Calculated properties

Q: What does DFT-PBE give for La2Ir3Al (space group R-3m)?
A: The volume of the unit cell (hexagonal axes, Z = 3) is 349.6 Å³.

Task: estimate the DFT-r2SCAN result for Y6B (space group R-3).
Answer: volume of the unit cell (hexagonal axes, 21 atoms) 650.2 Å³ and volume per atom 30.96 Å³

Q: What does DFT-r2SCAN give for TiAlSb (space group P4/nmm)?
A: The volume of the unit cell is 116.7 Å³ and the number of formula units Z is 2.

Q: What does r2SCAN+U give for NiTaO4 (space group P2/c)?
A: The volume of the unit cell is 124.6 Å³, the number of atoms in the cell is 12 and the volume per atom is 10.38 Å³.

Task: estimate the optB88-vdW result for BiCoO2S (space group Pmm2).
Answer: volume of the unit cell 76.08 Å³, number of atoms in the cell 5 and volume per atom 15.22 Å³

Task: estimate the r2SCAN+D3 result for Mg(ClO4)2·4H2O (space group C2/m).
Answer: volume of the unit cell (Z = 2) 457.7 Å³

Q: What does DFT-PBEsol give for Mn3FePdNi5 (space group Pmm2)?
A: The volume of the unit cell (10 atoms) is 116.4 Å³.

Q: What does WC give for Y3InN4 (space group R-3m)?
A: The volume of the unit cell (hexagonal axes) is 335.5 Å³ and the number of formula units Z is 3.

Task: estimate the DFT-PBEsol result for ThSi (space group Fm-3m).
Answer: volume of the unit cell (Z = 4) 212.5 Å³ and volume per atom 26.56 Å³

Task: estimate the AM05 result for Na2TlIn (space group F-43m).
Answer: volume of the unit cell (16 atoms) 407.0 Å³

Task: estimate the HSEsol+SOC result for HfMo5 (space group Cmmm).
Answer: volume of the unit cell (12 atoms) 190.1 Å³

Task: estimate the DFT-PBEsol result for K4CuCl5 (space group R3m).
Answer: volume of the unit cell (hexagonal axes) 1047 Å³ and number of formula units Z 3

Q: What does DFT-r2SCAN give for Sc4Pb2C (space group I4/mmm)?
A: The volume of the unit cell (14 atoms) is 302.4 Å³.

Task: estimate the DFT (LDA) result for Zr2TiTc2 (space group I4/mmm).
Answer: volume of the unit cell (Z = 2) 164.7 Å³ and volume per atom 16.47 Å³

Q: What does DFT-HSE06 give for ScNbO4 (space group I-4m2)?
A: The volume of the unit cell (12 atoms) is 156.7 Å³.

Q: What does DFT-r2SCAN give for HfPd2Al (space group P63/mmc)?
A: The volume of the unit cell (8 atoms) is 134.5 Å³ and the volume per atom is 16.82 Å³.

Q: What does DFT (LDA) give for Pb3SnO4 (space group I4mm)?
A: The volume of the unit cell (Z = 4) is 601.1 Å³ and the volume per atom is 18.78 Å³.

Task: estimate the DFT-r2SCAN result for CaGa2SiO6 (space group P-1).
Answer: volume of the unit cell (Z = 2) 223.8 Å³

Task: estimate the PET-OMAD-S (machine-learned potential) result for Nb3Pb (space group Pm-3m).
Answer: volume of the unit cell (4 atoms) 74.76 Å³ and volume per atom 18.69 Å³

Task: estimate the vdW-DF2 result for Cr3B4 (space group Immm).
Answer: volume of the unit cell (Z = 2) 116.1 Å³

Task: estimate the DFT-r2SCAN result for Hg3CdTe4 (space group P-43m).
Answer: volume of the unit cell 283.5 Å³, number of formula units Z 1 and volume per atom 35.44 Å³

Q: What does DFT-r2SCAN give for Mn2GaAl3B2 (space group Pmmn)?
A: The volume of the unit cell is 192.3 Å³, the number of formula units Z is 2 and the volume per atom is 12.02 Å³.

Q: What does DFT-r2SCAN give for Sc2Si (space group I4/mcm)?
A: The volume of the unit cell is 243.4 Å³ and the number of formula units Z is 4.

Q: What does DFT-r2SCAN give for LiGdO2 (space group Pnma)?
A: The volume of the unit cell (Z = 4) is 206.7 Å³ and the volume per atom is 12.92 Å³.

Q: What does DFT-PBE give for VMoO5 (space group I4mm)?
A: The volume of the unit cell (14 atoms) is 233.6 Å³.

Q: What does r2SCAN+rVV10 give for C14H13NO4S (space group P21)?
A: The volume of the unit cell is 618.4 Å³ and the number of formula units Z is 2.

Task: estimate the OFR2 result for Sr2PdCd (space group P4/mmm).
Answer: volume of the unit cell 112.3 Å³ and number of formula units Z 1

Task: estimate the HSE06+D3 result for Sb2Se2Te (space group R-3m).
Answer: volume of the unit cell (hexagonal axes) 430.1 Å³ and number of formula units Z 3

Q: What does DFT-r2SCAN give for InBr (space group Cmcm)?
A: The volume of the unit cell (Z = 4) is 260.3 Å³.

Task: estimate the DFT-r2SCAN result for Pb2CdTeO6 (space group Fm-3m).
Answer: volume of the unit cell 563.6 Å³, number of atoms in the cell 40 and volume per atom 14.09 Å³

Task: estimate the r2SCAN+D3(BJ) result for Hf2TeSH2Br2 (space group Pm).
Answer: volume of the unit cell (8 atoms) 156.0 Å³ and volume per atom 19.50 Å³

Task: estimate the GFN1-xTB (tight binding) result for IrPtNi6Si8 (space group Pm) (remark: doubtful: it relaxed to a cell whose proportions differ from the given one's by over 8%).
Answer: volume of the unit cell 230.6 Å³, number of atoms in the cell 16 and volume per atom 14.41 Å³